DFT results

* tetragonal Ti4RuBi2 in I4/mcm, No. 140: r2SCAN unit cell volume 576.5 Å³, number of formula units Z 4
* cubic Ti3Ge in Pm-3n, No. 223: PBEsol conventional cell volume 123.8 Å³, number of atoms in the cell 8
* K2LiPS4 in Fddd: r2SCAN+rVV10 conventional cell volume (Z = 8) 1617 Å³
* tetragonal ZrGeO4 in I-4m2, No. 119: PET-OMat-S (machine-learned potential) conventional cell volume 153.8 Å³, number of atoms in the cell 12, volume per atom 12.82 Å³
* monoclinic Au3Ag2 in C2/m, No. 12: EAM (force field) unit cell volume 167.8 Å³, number of atoms in the cell 10, volume per atom 16.78 Å³
* hexagonal Ba2GaNbO6 in P63/mmc, No. 194: r2SCANh conventional cell volume 536.0 Å³, number of formula units Z 4
* trigonal GaB3N3As in P3m1, No. 156: GFN1-xTB (tight binding) volume of the unit cell 75.32 Å³, number of atoms in the cell 8, volume per atom 9.415 Å³
* tetragonal Y2MnFeO6 in P4/mmm, No. 123: PBE unit cell volume 109.1 Å³, number of formula units Z 1
* orthorhombic Pt3Ge2 in Cmcm, No. 63: r2SCAN cell volume V (Z = 4) 323.6 Å³
* tetragonal BaIr2BeB in I4mm, No. 107: r2SCAN unit cell volume (10 atoms) 187.0 Å³, volume per atom 18.70 Å³
* Hf3ZrC3P in Pmmm: PBE unit cell volume 112.2 Å³, number of atoms in the cell 8
* simple cubic Sb: PBE conventional cell volume (1 atom) 30.24 Å³
* hexagonal SrCuAs in P63/mmc, No. 194: r2SCAN+rVV10 unit-cell volume 131.9 Å³, number of formula units Z 2
* WNb6 in C2/m: PET-MAD-S 1.6 (machine-learned potential) unit cell volume (14 atoms) 249.6 Å³
* RuCrCN in P63mc: PBEsol volume of the conventional unit cell 71.33 Å³, number of formula units Z 2, volume per atom 8.917 Å³
* InAlO3 in P63/mmc: PBEsol cell volume (10 atoms) 109.3 Å³, volume per atom 10.93 Å³
* rhombohedral Sb2Se3 in R-3m, No. 166: MACE-MPA-0+D3(BJ) (machine-learned potential) cell volume (hexagonal axes) 391.7 Å³, number of atoms in the cell 15
* orthorhombic Al2SSe2 in Imm2, No. 44: PBEsol volume of the conventional unit cell (10 atoms) 236.6 Å³
* ZrSiC2 in P3m1: MACE-MPA-0 (machine-learned potential) volume of the conventional unit cell (Z = 3) 161.7 Å³, volume per atom 13.47 Å³
* tetragonal TaNi2Al3 in P4/mmm, No. 123: PBEsol conventional cell volume 79.30 Å³, number of formula units Z 1
* tetragonal Pt5NiZn4 in P4/mmm, No. 123: BEEF-vdW cell volume V (10 atoms) 146.6 Å³
* cubic TiRuRhGa in F-43m, No. 216: r2SCAN unit cell volume 221.9 Å³, number of atoms in the cell 16
* tetragonal Ru2Co2Ni in I4mm, No. 107: r2SCAN (remark: doubtful) conventional cell volume 119.6 Å³, number of atoms in the cell 10
* FePdNi2 in P4/mmm: MACE-MPA-0 (machine-learned potential) unit cell volume (4 atoms) 49.93 Å³